r2SCAN predicts that Na₃CaPt₆B₂ (P6/mmm, #191) has a unit cell volume (Z = 1) of 209.3 Å³ and a volume per atom of 17.44 Å³.

PET-MAD-S 1.6 (machine-learned potential) gives Ba₂HgSn (P4/mmm, #123) a unit cell volume (4 atoms) of 147.8 Å³.